Formula & Symmetry & Theory & Volume of the conventional unit cell (hexagonal axes, Z = 3) [Å³] & Volume per atom [Å³] \\
\hline
rhombohedral Ca$_2$NI & R$\bar{3}$m & PBE & 277.2 & 23.10 \\